Calculations on gray As (R-3m) with r²SCAN+rVV10 yield an average on-site IFC (As) of 120 N/m.

With r²SCAN, we obtain for Ca₃Al₃TaSi₂O₁₄ (calcium tantalum aluminum silicate) (P321) an average on-site IFC (Ca) of 107 N/m, an average on-site IFC (Al) of 420 N/m, an average on-site IFC (Ta) of 558 N/m, an average on-site IFC (Si) of 760 N/m and an average on-site IFC (O) of 294 N/m.

With r²SCAN+rVV10, we obtain for Ag₂MnAlSe₄ (I4̄) an average on-site IFC (Ag) of 58 N/m, an average on-site IFC (Mn) of 120 N/m, an average on-site IFC (Al) of 155 N/m and an average on-site IFC (Se) of 120 N/m.

Calculations on Rb₅TlCl₆ (C2/m) with r²SCAN+rVV10 yield an average on-site IFC (Rb) of 35 N/m, an average on-site IFC (Tl) of 25 N/m and an average on-site IFC (Cl) of 31 N/m.

With r²SCAN, we obtain for Mg₅MnSe₆ (C2/m) an average on-site IFC (Mg) of 61 N/m, an average on-site IFC (Mn) of 58 N/m and an average on-site IFC (Se) of 89 N/m.

With r²SCAN, we obtain for α-sodium hexafluoroarsenate(V) an average on-site IFC (Na) of 52 N/m, an average on-site IFC (As) of 854 N/m and an average on-site IFC (F) of 190 N/m.

With r²SCAN, we obtain for InGeIrO₆ (P3̄1c) an average on-site IFC (In) of 187 N/m, an average on-site IFC (Ge) of 350 N/m, an average on-site IFC (Ir) of 722 N/m and an average on-site IFC (O) of 239 N/m.

Calculations on MoO₃ (molybdic anhydride) (P6₃/m) with r²SCAN yield an average on-site IFC (Mo) of 798 N/m and an average on-site IFC (O) of 284 N/m.

With r²SCAN+rVV10, we obtain for Tl₂SbF₅ (Cmcm) an average on-site IFC (Tl) of 36 N/m, an average on-site IFC (Sb) of 314 N/m and an average on-site IFC (F) of 77 N/m.

Calculations on Ba₃Sr₂CaO₆ (C2/m) with r²SCAN yield an average on-site IFC (Ba) of 99 N/m, an average on-site IFC (Sr) of 109 N/m, an average on-site IFC (Ca) of 94 N/m and an average on-site IFC (O) of 73 N/m.

Calculations on Zn2AuGaTe4 (I-42m) with r²SCAN+rVV10 yield an average on-site IFC (Zn) of 84 N/m, an average on-site IFC (Au) of 56 N/m, an average on-site IFC (Ga) of 128 N/m and an average on-site IFC (Te) of 130 N/m.

Calculations on AgMnF6 (P-1) with r²SCAN+U yield an average on-site IFC (Ag) of 187 N/m, an average on-site IFC (Mn) of 603 N/m and an average on-site IFC (F) of 144 N/m.

Calculations on BaSbAsO₆ (P312) with r²SCAN yield an average on-site IFC (Ba) of 90 N/m, an average on-site IFC (Sb) of 617 N/m, an average on-site IFC (As) of 544 N/m and an average on-site IFC (O) of 245 N/m.

Calculations on Ag7ScF12 (R-3) with r²SCAN yield an average on-site IFC (Ag) of 86 N/m, an average on-site IFC (Sc) of 269 N/m and an average on-site IFC (F) of 62 N/m.

With r²SCAN, we obtain for SmMg₂H₇ (P4₁2₁2) an average on-site IFC (Sm) of 149 N/m, an average on-site IFC (Mg) of 110 N/m and an average on-site IFC (H) of 62 N/m.

With r²SCAN+U, we obtain for Sr3NiIrO6 (R-3c) an average on-site IFC (Sr) of 118 N/m, an average on-site IFC (Ni) of 97 N/m, an average on-site IFC (Ir) of 656 N/m and an average on-site IFC (O) of 159 N/m.